Computed values

When fluorine substituting for oxygen (F_O) in Bi6TeO12 (No. 148) (site (0.04, 0.2, 0.39), multiplicity 18, Wyckoff letter f) is calculated with HSE06, the E(1+/1−) - E_VBM is 2.34 eV and the E_CBM - E(1+/1−) is 1.19 eV. When MgZrMn2Ge2 (No. 99) is calculated with r2SCAN, the C11 is 162 GPa, the C12 is 58.5 GPa, the C13 is 48.8 GPa, the C33 is 197 GPa, the C44 is 55.8 GPa and the C66 is 88.4 GPa. When nitrogen substituting for oxygen (N_O) in Y3AlO6 (No. 36) (Wyckoff 4a (0, 0.45, 0.71), at the chemical potential limit that most favors the defect) is calculated with r2SCAN with HSE06 band edges, the formation energy at the VBM for charge state +3 is -1.50 eV, the formation energy at the VBM for charge state 0 is 2.17 eV and the formation energy at the VBM for charge state -1 is 4.32 eV. When Ag(BF4)F (P4/n) is calculated with r2SCAN, the C16 is -1.2 GPa.